Computed values

With PBE, we obtain for Sr2MgB2O6 (C2/m) a cell volume of 257.3 Å³ and a number of atoms in the cell of 22. With r²SCANh, we obtain for TcNb₇Cu₂O₂₀F (Cm) a cell volume of 678.3 Å³ and a number of formula units Z of 2. Calculations on InRu₃Sc₄ (P4/mmm) with r²SCAN yield a cell volume (8 atoms) of 141.0 Å³. Calculations on In3B2P2As3 (R3m) with r²SCAN yield a cell volume (hexagonal axes, Z = 3) of 639.8 Å³. Calculations on VO (P-6m2) with r²SCAN+U yield a cell volume (20 atoms) of 201.6 Å³. With r²SCAN, we obtain for hexagonal antiperovskite BiBa₃N a cell volume of 344.1 Å³, a number of formula units Z of 2 and a volume per atom of 34.41 Å³. Calculations on Ti2V3C4 (C2/m) with r²SCAN yield a cell volume of 186.1 Å³ and a number of formula units Z of 2. Calculations on AlZn₂Ag (R-3m) with r²SCAN+rVV10 yield a cell volume (hexagonal axes) of 183.5 Å³ and a number of formula units Z of 3. With PBE, we obtain for TaNbP2 (Imm2) a cell volume of 127.6 Å³ and a number of formula units Z of 2. Calculations on Pb₅Cu₄Y₂ (I4/mmm) with r²SCAN+rVV10 yield a cell volume (22 atoms) of 489.4 Å³. With PBEsol, we obtain for Hf₃SiO₈ (I-42m) a cell volume of 251.4 Å³ and a number of atoms in the cell of 24. Calculations on WTiO₅ (Pm) with r²SCAN yield a cell volume of 167.5 Å³ and a number of atoms in the cell of 14. With r²SCAN, we obtain for α-MnAs (P6₃/mmc) a cell volume (Z = 2) of 69.60 Å³. With vdW-DF2, we obtain for Rb₅CsCl₂Br₄ (C2/m) a cell volume (Z = 2) of 1008 Å³. Calculations on ordered W₀.₇₅Mo₀.₂₅N (Fmm2) with PBEsol yield a cell volume (64 atoms) of 641.4 Å³. With r²SCAN-L, we obtain for Sr₄NBiO (I4mm) a cell volume (14 atoms) of 381.2 Å³ and a volume per atom of 27.23 Å³. With PBEsol+D3, we obtain for orthorhombic tridymite (SiO₂) (C222₁) a cell volume of 311.4 Å³ and a number of formula units Z of 8. Calculations on SnTaCa₂O₆ (P4/mmm) with MACE-MPA-0 (machine-learned potential) yield a cell volume (Z = 1) of 134.7 Å³. Calculations on Bi₂Mg₂Ba (I4/mmm) with MS2 yield a cell volume of 319.3 Å³ and a number of atoms in the cell of 10. Calculations on Bi₂Ba₃TeO₉ (P-3c1) with RPBE yield a cell volume (30 atoms) of 527.4 Å³ and a volume per atom of 17.58 Å³. With r²SCAN, we obtain for ordered PtSe₀.₅S₀.₅ (P-4m2) a cell volume (4 atoms) of 80.44 Å³. With r²SCAN, we obtain for Mn₃NbTi₂ (P4/mmm) a cell volume (6 atoms) of 83.70 Å³. With r²SCAN, we obtain for TlCdYCa (F-43m) a cell volume (16 atoms) of 433.0 Å³. Calculations on Sc3Pd2Ni (P4/mmm) with r²SCAN+rVV10 yield a cell volume of 101.5 Å³, a number of atoms in the cell of 6 and a volume per atom of 16.92 Å³. Calculations on Al₃NAs₂ (I-4m2) with PET-MAD-S 1.6+D3(BJ) (machine-learned potential) yield a cell volume (12 atoms) of 211.2 Å³. Calculations on MgCu2SiSeTe3 (Cm) with HSE06 yield a cell volume of 423.9 Å³ and a number of formula units Z of 2. Calculations on GeGa₂Te₄ (R-3m) with LDA yield a cell volume (hexagonal axes) of 536.0 Å³, a number of atoms in the cell of 21 and a volume per atom of 25.52 Å³. Calculations on C20H14CdN16S2 (P-1) with r²SCAN+rVV10 yield a cell volume (Z = 1) of 569.2 Å³ and a volume per atom of 10.74 Å³. With vdW-DF-cx, we obtain for CsBrF2 (R-3m) a cell volume (hexagonal axes, Z = 3) of 274.5 Å³. With r²SCAN+U, we obtain for Ga₄MnKCsO₉ (Cmcm) a cell volume of 834.6 Å³ and a number of atoms in the cell of 64. Calculations on ScInTe2Se (P2/m) with PBEsol yield a cell volume (5 atoms) of 132.8 Å³ and a volume per atom of 26.55 Å³. Calculations on Al₂Ga₂PbO₇ (C2/c) with r²SCAN yield a cell volume (Z = 4) of 662.9 Å³.